Computed values

## Hf3P4 (Pnma)
r2SCAN+rVV10 results
unit cell volume (Z = 4): 499.2 Å³
volume per atom: 17.83 Å³

## Co3RuSi8 (Pm-3m)
PET-OMat-S (machine-learned potential) results
unit cell volume: 163.1 Å³
number of formula units Z: 1

## Cu9Cd2Ge (P4/mmm)
HISS results
unit cell volume: 162.5 Å³
number of atoms in the cell: 12

## RbAgO2 (Cmcm)
SCAN results
unit cell volume: 334.4 Å³
number of formula units Z: 4

## Sr2SnNbO6 (P4/mmm)
DFT (PBE) results
unit cell volume: 139.6 Å³
number of atoms in the cell: 10

## Ba2SrY4O9 (R3)
r2SCAN meta-GGA results
unit cell volume (hexagonal axes): 805.4 Å³
number of formula units Z: 3

## Al4P2BiSb (P-4m2)
HSE06 hybrid DFT results
unit cell volume (Z = 1): 200.8 Å³
volume per atom: 25.10 Å³

## HfCo2NiSi5 (P3m1)
GFN1-xTB (tight binding) results
unit cell volume (Z = 1): 138.8 Å³

## Heusler Co2FeSi
DFT (PBE) results
unit cell volume: 178.1 Å³
number of formula units Z: 4
volume per atom: 11.13 Å³

## Cs2Al2P2S (C2/m)
TM results
unit cell volume (Z = 2): 378.5 Å³

## Ba2Au4GaGe3 (P-4m2)
MACE-MPA-0 (machine-learned potential) results
unit cell volume (Z = 1): 235.4 Å³
volume per atom: 23.54 Å³

## SeO2 (Aea2)
PBEsol+D3(BJ) results
unit cell volume: 175.8 Å³
number of formula units Z: 4

## NbTe2 (P6_3/mmc)
r2SCAN+rVV10 results
unit cell volume (Z = 4): 322.3 Å³

## La6Sb3Se2S (C2/m)
mBEEF results
unit cell volume (Z = 2): 747.2 Å³

## NaAuTe2 (P21/c)
r2SCAN+rVV10 results
unit cell volume (8 atoms): 239.0 Å³

## wurtzite InN
RPBE results
unit cell volume: 66.88 Å³
number of formula units Z: 2

## YLuAl2O6 (P-3m1)
SCAN results
unit cell volume: 114.7 Å³
number of formula units Z: 1

## Cd5S2Se2Te (I-4m2)
r2SCAN meta-GGA results
unit cell volume: 572.4 Å³
number of formula units Z: 2
volume per atom: 28.62 Å³

## Cd2B2O5 (P-1)
HSE06 hybrid DFT results
unit cell volume (Z = 2): 212.8 Å³

## BaTl2MoWO8 (R3m)
DFT (PBEsol) results
unit cell volume (hexagonal axes): 689.8 Å³
number of formula units Z: 3

## MnNi3 (P4/mmm)
DFT (PBE) results
remark: not the ground state
unit cell volume (Z = 1): 44.17 Å³

## Yb2Ti2O7 (Fd-3m)
RPBE results
unit cell volume (88 atoms): 1066 Å³

## LiCrSe (P4/nmm)
r2SCAN meta-GGA results
unit cell volume: 109.2 Å³
number of atoms in the cell: 6
volume per atom: 18.20 Å³

## LaScB2O6 (R-3)
SCAN results
unit cell volume (hexagonal axes): 352.1 Å³
number of atoms in the cell: 30